First-principles data

## YPb2 on β-Ga2O3(001)
DFT (r2SCAN) results
interface energy: -2.61 J/m2

## Pd5PtAl6 [Immm]
DFT (r2SCAN) results
C44: 92.0 GPa
C55: 30.5 GPa
C66: 91.9 GPa

## CsLi6NbO6 [R-3m], (10-11) surface
DFT (r2SCAN) results
surface formation energy: 0.48 J/m2

## EuZrAs2 [R-3m], recoil-free γ-ray resonance absorption by europium-151
DFT (r2SCAN) results
Eu isomer shift δ (vs. EuF3): -7.9 mm/s
signed quadrupole coupling constant (QCC) of Eu: 0.65 mm/s
Eu-site V_zz: 0.52 ×10²¹ V/m²
quadrupole asymmetry parameter for europium: 0.00

## RbCdAs [P213]
DFT (r2SCAN) results
calculated minimum direct band gap: 0.94 eV

## SrAgScTe3 [P21/m]
HSE06 + spin-orbit coupling results
σ/τ (undoped, best-conducting axis, 600 K): 0.0022 ×10¹⁸ per Ω m s
σ/τ (undoped, best-conducting axis, 900 K): 0.054 ×10¹⁸ per Ω m s
second-largest principal value of intrinsic σ/τ at 600 K: 0.0015 ×10¹⁸ per Ω m s
second-largest principal value of intrinsic σ/τ at 900 K: 0.038 ×10¹⁸ per Ω m s
intrinsic conductivity per relaxation time σ/τ at 600 K along the least conductive axis: 0.00052 ×10¹⁸ per Ω m s
intrinsic conductivity per relaxation time σ/τ at 900 K along the least conductive axis: 0.013 ×10¹⁸ per Ω m s

## rhombohedral Ti8C5(01-12) on cubic GeTe(100)
r2SCAN+rVV10 results
minimum interfacial distance: 2.06 angstrom
interface dipole (ID): -0.44 eV

## LaBiO2S [P21/m]
DFT (r2SCAN) results
highest Γ-point phonon frequency of the simulation cell: 459.8 1/cm

## InZn2 [R-3m]
hybrid DFT (HSE06) results
ΔH_f: 0.18 eV/atom

## tetragonal NbRu(101) on rhombohedral RbLaSe2(10-14)
r2SCAN+rVV10 results
remark: this method failed a lab check: work of separation
work of separation (WoS): 1.52 J/m2

## CaZnIn [Pnma], neutral In-on-Zn antisite defect (InZn), 24-atom simulation cell
hybrid DFT (HSE06) results
density of states N(E) averaged over approximately E_F ± 0.4 eV: 0.322 states/eV per atom

## Au3P11 [Cm]
DFT (r2SCAN) results
E above hull: 20 meV per atom
cohesive energy E_c: 3.47 eV/atom
calculated density: 5.58 g/cm³
ΔE_f with SOC: -0.077 eV/atom